Computed values

With r2SCAN, we obtain for Ir5Al6 [Immm] a unit cell volume of 313.8 Å³, a number of formula units Z of 2 and a volume per atom of 14.27 Å³.